| Formula | Space group | Theory | Unit cell volume [Å³] | Number of formula units Z |
|---|---|---|---|---|
| NbTiSe2Te2 | P3m1 | rev-vdW-DF2 | 148.2 | 1 |